monoclinic NaNi(SO$_{4}$)F·2H$_{2}$O in No. 11; r²SCAN+U; 3d orbital population per Ni atom (occupied states) 8.2; occupied Ni 3d band center relative to the valence band maximum -1.88 eV; 1s orbital population per H atom (occupied states) 0.4; occupied H 1s band center relative to the valence band maximum -7.40 eV; 3p orbital population per S atom (occupied states) 1.2; occupied S 3p band center relative to the valence band maximum -6.06 eV
ScNiRhPt in Pmmm; r²SCAN; 3d orbital population per Sc atom (occupied states) 1.9; scandium 3d band centre (filled states only, Fermi level at zero) -2.71 eV; 3d orbital population per Ni atom (occupied states) 8.8; nickel 3d band centre (filled states only, Fermi level at zero) -1.73 eV; 4d orbital population per Rh atom (occupied states) 8.4; rhodium 4d band centre (filled states only, Fermi level at zero) -2.34 eV
La8IrAu2C in P-1; r²SCAN; 5d orbital population per La atom (occupied states) 2.1; lanthanum 5d band centre (filled states only, Fermi level at zero) -1.60 eV; 4f orbital population per La atom (occupied states) 0.2; lanthanum 4f band centre (filled states only, Fermi level at zero) -1.64 eV; 5d orbital population per Ir atom (occupied states) 7.9; iridium 5d band centre (filled states only, Fermi level at zero) -2.84 eV
rhombohedral Sc-Ru-Cu-Zn compound Sc$_{4}$RuCu$_{2}$Zn in No. 166; r²SCAN; 3d orbital population per Zn atom (occupied states) 9.9; zinc 3d band centre (filled states only, Fermi level at zero) -7.31 eV
rhombohedral LaLi$_{2}$AtO$_{6}$ in No. 148; r²SCAN; 5d orbital population per La atom (occupied states) 1.1; occupied La 5d band center relative to the valence band maximum -2.36 eV; 4f orbital population per La atom (occupied states) 0.2; occupied La 4f band center relative to the valence band maximum -1.19 eV; 6p orbital population per At atom (occupied states) 1.5; occupied At 6p band center relative to the valence band maximum -4.93 eV
Rb4LiCe3Se8 in R-3m; r²SCAN+rVV10; 4p orbital population per Rb atom (occupied states) 6.0; rubidium 4p band centre (filled states only, Fermi level at zero) -11.06 eV; 5d orbital population per Ce atom (occupied states) 2.0; 4f orbital population per Ce atom (occupied states) 1.0; cerium 4f band centre (filled states only, Fermi level at zero) -0.99 eV; 4p orbital population per Se atom (occupied states) 4.8
Ni2IrZn in Cm; r²SCAN; 3d orbital population per Ni atom (occupied states) 8.9; nickel 3d band centre (filled states only, Fermi level at zero) -1.95 eV; 5d orbital population per Ir atom (occupied states) 8.2; iridium 5d band centre (filled states only, Fermi level at zero) -3.38 eV; 3d orbital population per Zn atom (occupied states) 10; zinc 3d band centre (filled states only, Fermi level at zero) -7.47 eV
tetragonal RhLaGe$_{2}$Si in No. 107; r²SCAN; 4s orbital population per Ge atom (occupied states) 1.4; germanium 4s band centre (filled states only, Fermi level at zero) -8.68 eV; 4p orbital population per Ge atom (occupied states) 2.6; germanium 4p band centre (filled states only, Fermi level at zero) -3.58 eV; 3p orbital population per Si atom (occupied states) 2.6; silicon 3p band centre (filled states only, Fermi level at zero) -3.44 eV
tetragonal bismuth scandium selenide BiScSe in No. 129; r²SCAN+rVV10; 6s orbital population per Bi atom (occupied states) 1.8; bismuth 6s band centre (filled states only, Fermi level at zero) -11.16 eV; 6p orbital population per Bi atom (occupied states) 3.2; bismuth 6p band centre (filled states only, Fermi level at zero) -2.96 eV; 3d orbital population per Sc atom (occupied states) 1.9; scandium 3d band centre (filled states only, Fermi level at zero) -3.07 eV
NdFeO3 in Pnma; r²SCAN+U; 5d orbital population per Nd atom (occupied states) 1.2; occupied Nd 5d band center relative to the valence band maximum -3.01 eV; 3d orbital population per Fe atom (occupied states) 5.7; occupied Fe 3d band center relative to the valence band maximum -5.46 eV; 2p orbital population per O atom (occupied states) 5.0; occupied O 2p band center relative to the valence band maximum -2.47 eV
Ta4NbMn5 in P4/mmm; r²SCAN; 5d orbital population per Ta atom (occupied states) 4.0; tantalum 5d band centre (filled states only, Fermi level at zero) -2.83 eV; 4d orbital population per Nb atom (occupied states) 4.3; niobium 4d band centre (filled states only, Fermi level at zero) -2.77 eV; 3d orbital population per Mn atom (occupied states) 6.0; manganese 3d band centre (filled states only, Fermi level at zero) -1.91 eV
monoclinic Au-In-Ga compound Au$_{7}$In$_{2}$Ga$_{2}$ in No. 12; r²SCAN; 4s orbital population per Ga atom (occupied states) 1.4; gallium 4s band centre (filled states only, Fermi level at zero) -6.44 eV; 4p orbital population per Ga atom (occupied states) 2.2; gallium 4p band centre (filled states only, Fermi level at zero) -3.84 eV
trigonal Pb$_{3}$As$_{2}$Se$_{6}$ in No. 147; r²SCAN+rVV10; 4p orbital population per Se atom (occupied states) 4.4; occupied Se 4p band center relative to the valence band maximum -2.98 eV
tetragonal Pd-In-Al compound Pd$_{3}$InAl$_{2}$ in No. 123; r²SCAN; 4d orbital population per Pd atom (occupied states) 9.4; palladium 4d band centre (filled states only, Fermi level at zero) -3.88 eV; 5s orbital population per In atom (occupied states) 1.0; indium 5s band centre (filled states only, Fermi level at zero) -6.80 eV; 5p orbital population per In atom (occupied states) 2.1; indium 5p band centre (filled states only, Fermi level at zero) -3.96 eV
monoclinic UPa2Rb3Se6 in C2/m, monoclinic; r²SCAN+rVV10; 5f orbital population per U atom (occupied states) 3.0; uranium 5f band centre (filled states only, Fermi level at zero) -0.91 eV; 4p orbital population per Se atom (occupied states) 4.6; selenium 4p band centre (filled states only, Fermi level at zero) -3.77 eV
orthorhombic Gd-In compound Gd$_{3}$In$_{5}$ in No. 63; r²SCAN; 5d orbital population per Gd atom (occupied states) 2.2; gadolinium 5d band centre (filled states only, Fermi level at zero) -1.78 eV; 4f orbital population per Gd atom (occupied states) 7.0; gadolinium 4f band centre (filled states only, Fermi level at zero) -5.63 eV; 5s orbital population per In atom (occupied states) 1.1; indium 5s band centre (filled states only, Fermi level at zero) -5.46 eV
orthorhombic tantalum vanadium boride Ta$_{3}$V$_{2}$B$_{6}$ in No. 65; r²SCAN; 5d orbital population per Ta atom (occupied states) 3.9; tantalum 5d band centre (filled states only, Fermi level at zero) -4.00 eV; 3d orbital population per V atom (occupied states) 3.9; vanadium 3d band centre (filled states only, Fermi level at zero) -2.64 eV; 2p orbital population per B atom (occupied states) 2.6; boron 2p band centre (filled states only, Fermi level at zero) -5.37 eV
orthorhombic La-Co-Ir compound La$_{4}$CoIr in No. 65; r²SCAN; 5d orbital population per Ir atom (occupied states) 8.0; iridium 5d band centre (filled states only, Fermi level at zero) -2.98 eV
triclinic cesium cobalt niobium sulfide Cs$_{2}$CoNbS$_{4}$ in No. 2; r²SCAN+rVV10; 5p orbital population per Cs atom (occupied states) 6.0; occupied Cs 5p band center relative to the valence band maximum -8.84 eV; 3d orbital population per Co atom (occupied states) 7.6; occupied Co 3d band center relative to the valence band maximum -2.10 eV; 4d orbital population per Nb atom (occupied states) 4.1; 3p orbital population per S atom (occupied states) 4.7
CaYRhPt in P4mm; r²SCAN; 4d orbital population per Y atom (occupied states) 2.1; yttrium 4d band centre (filled states only, Fermi level at zero) -2.65 eV; 4d orbital population per Rh atom (occupied states) 8.7; rhodium 4d band centre (filled states only, Fermi level at zero) -1.95 eV; 5d orbital population per Pt atom (occupied states) 9.2; platinum 5d band centre (filled states only, Fermi level at zero) -3.03 eV
monoclinic yttrium cobalt fluoride Y$_{2}$CoF$_{8}$ in No. 12; r²SCAN+U; 4d orbital population per Y atom (occupied states) 0.9; occupied Y 4d band center relative to the valence band maximum -4.96 eV; 3d orbital population per Co atom (occupied states) 7.1; occupied Co 3d band center relative to the valence band maximum -2.15 eV; 2p orbital population per F atom (occupied states) 5.6; occupied F 2p band center relative to the valence band maximum -4.22 eV
rhombohedral calcium indium tin chloride CaIn$_{2}$SnCl$_{6}$ in No. 146; r²SCAN+rVV10; 5s orbital population per In atom (occupied states) 1.9; occupied In 5s band center relative to the valence band maximum -1.92 eV; 5p orbital population per In atom (occupied states) 0.8; 5s orbital population per Sn atom (occupied states) 1.9; occupied Sn 5s band center relative to the valence band maximum -4.56 eV; 5p orbital population per Sn atom (occupied states) 1.3
monoclinic cesium lanthanum plutonium selenide Cs$_{3}$La$_{2}$PuSe$_{6}$ in No. 12; r²SCAN+rVV10; 5f orbital population per Pu atom (occupied states) 5.3; occupied Pu 5f band center relative to the valence band maximum -0.58 eV; 4p orbital population per Se atom (occupied states) 4.8; occupied Se 4p band center relative to the valence band maximum -2.09 eV
trigonal Ba$_{2}$H$_{3}$Br in No. 164; r²SCAN; 5p orbital population per Ba atom (occupied states) 6.0; occupied Ba 5p band center relative to the valence band maximum -12.72 eV; 1s orbital population per H atom (occupied states) 1.6; occupied H 1s band center relative to the valence band maximum -1.95 eV; 4p orbital population per Br atom (occupied states) 5.8; occupied Br 4p band center relative to the valence band maximum -3.84 eV